Computed values

B2 Mo1 Re1 [Amm2] | r2SCAN+rVV10 | cell volume per atom: 10.1 Å³/atom
Ca2 Ge3 O8 [C2/m], substitutional aluminum on the germanium site, site 4h at 0 0.26 0.5, in the growth that favours it most | r2SCAN with HSE06 band edges (remark: further charges may be stable) | formation energy E_f of the defect with charge 0 for a Fermi level at the top of the valence band: 1.90 eV | formation energy E_f of the defect with charge -1 for a Fermi level at the top of the valence band: 3.52 eV
Cr1 Fe1 Rb2 Se4 [Fddd] | r2SCAN+rVV10 | number of 4p electrons per selenium atom in filled states: 4.8 | mean energy of the filled selenium 4p states measured from the valence band edge: -2.55 eV
V3C2 [Cmcm], (010) surface, 4.6 Å film | DFT (PBEsol) | surface energy: 4.05 J m⁻²
As1 Cd1 Sb1 Sn1 [Cc] | r2SCAN+rVV10 | phonon contribution to the Helmholtz free energy (T = 50 K): 22 meV atom⁻¹ | phonon contribution to the Helmholtz free energy (T = 100 K): 15 meV atom⁻¹ | phonon contribution to the Helmholtz free energy (T = 200 K): -12 meV atom⁻¹ | phonon contribution to the Helmholtz free energy (T = 298 K): -50 meV atom⁻¹ | phonon contribution to the Helmholtz free energy (T = 600 K): -212 meV atom⁻¹ | phonon contribution to the Helmholtz free energy (T = 1000 K): -487 meV atom⁻¹
K2 Np1 O12 Ta3 [R3̄m] | DFT (r2SCAN) | energy above the ground-state hull: 76 meV atom⁻¹ | cohesive energy: 6.40 eV per atom | mass per unit volume: 5.91 g/cm³ | E_form (SOC): -2.861 eV per atom
K2Ca6Si4O15 [P2/c], Si vacancy, site 4g at 0.22 0.21 0.24 | r2SCAN with HSE06 band edges | spectral width of the emission at T = 300 K (e⁻ capture, initial q = -3): 0.70 eV
α-beryllium oxide, pair made of substitutional boron on the beryllium site and an oxygen-site vacancy | hybrid DFT (HSE06) (remark: B_Be–v_O can rearrange into a lower defect) | μ_spin(q = +3): 0 μB | μ_spin(q = +1): 0 μB | μ_spin(q = -1): 0 μB
As1 Pt1 Sc1 [F4̄3m] | DFT (r2SCAN) | mass per unit volume: 9.08 g/cm³ | decomposition energy (negative if stable): 16 meV atom⁻¹ | cohesive energy: 5.45 eV per atom | electronic density of states at the Fermi level N(EF): 0.00 per eV per atom
N2 O3 Zr3 [Cm] | DFT (r2SCAN) | mean net atomic charge of Zr from Bader analysis: 2.53 e | mean net atomic charge of O from Bader analysis: -1.38 e | mean net atomic charge of N from Bader analysis: -1.73 e
half-Heusler YNiBi [F4̄3m] | DFT (r2SCAN) (remark: signs depend on the cell's orientation) | linear electrooptic coefficient r41 (ionic term): -0.75 pm/V
Ba3 Ce1 N8 Re2 [P3̄m1] | DFT (r2SCAN) | K0: 86 GPa
gahnite (zinc aluminate) | RPBE | high-frequency dielectric constant: 3.49
melt-quenched amorphous Al₀.₅₉Ge₀.₄₁O₁.₇₁ | r2SCAN with HSE06's shift (remark: a learned potential made the glass) | calculated Eg (Tauc): 4.528 eV | n (λ = 633 nm): 1.712
Ga4 Sb2 Sn1 Te1 [I4̄2m] | HSE06 + spin-orbit coupling | intrinsic a-axis thermopower at 600 K: -380 uV/K | intrinsic a-axis thermopower at 900 K: -275 uV/K | undoped c-axis Seebeck coefficient at 600 K: -367 uV/K | undoped c-axis Seebeck coefficient at 900 K: -256 uV/K
I4mm BaSrTi₂O₆(100) [perovskite (110)] on R3c BiFeO₃(112̄0) | r2SCAN+rVV10 | work of separation W_sep: 2.63 J m⁻² | minimum distance across the interface d_min: 1.91 angstrom | interface dipole: -0.50 eV
hafnium indium carbide MAX phase [P6₃/mmc] | OFR2 | DOS within ~0.2 eV of EF: 0.250 states/eV per atom
Ga4 Mo1 Ru5 [P4/mmm] | DFT (r2SCAN) | real part of the relative permittivity at 633 nm: 5.9 | imaginary part of the dielectric constant at a wavelength of 633 nm: 20
ordered BeGe₀.₅Si₀.₅N₂ [I4̄], temperature: 300 | DFT (r2SCAN) | r2SCAN BTE lattice thermal conductivity along c at 300 K: 110.43 W/(m K) | relative increase in r²SCAN κ_lat at T = 300 K on removing phonon-isotope scattering: 16.4 %
I1 Mn1 O6 Rb1 [P312], neutral native manganese interstitial, 27-atom cell | B3LYP | calculated largest gap near EF: 2.444 eV | calculated gap between the highest occupied and lowest unoccupied levels: 2.444 eV | total spin moment per cell: 16 μB | highest spin moment of any atom: 4.542 μB
F6 Hg1 Pa1 [Fm3̄m] | r2SCAN shifted to the HSE06 gap | long-wavelength refractive index: 1.49 | high-frequency dielectric constant: 2.23 | 589 nm refractive index: 1.52 | direct-transition absorption onset at α = 1 × 10⁴ cm⁻¹: 4.19 eV | calculated absorption onset relative to the band gap: 2.59 eV | direct-transition absorption onset at α = 10 × 10⁴ cm⁻¹: 4.23 eV
Ag2 Ca1 F8 Ge1 [P2/m] | DFT (r2SCAN) (remark: has imaginary modes) | maximum imaginary frequency in the phonon spectrum (given as negative): -88 cm-1 | phonon cut-off frequency ν_max: 665 cm-1 | highest zone-centre LO frequency: 665 cm-1
TiZnIn [P63/mmc] | DFT (r2SCAN) | shortest Zn–In distance: 2.60 angstrom | shortest Ti–Zn distance: 3.00 angstrom
Ca2 Cl8 Na1 Tl1 [P2/m] | r2SCAN+rVV10 shifted to the HSE06 gap | direct-transition absorption onset at α = 1 × 10⁴ cm⁻¹: 3.41 eV | calculated absorption onset relative to the band gap: 0.16 eV | direct-transition absorption onset at α = 10 × 10⁴ cm⁻¹: 3.61 eV | direct contribution to the absorption coefficient at 589 nm: 0.00 per μm | ideal PCE at 0.5 μm absorber thickness (direct transitions only): 1.6 %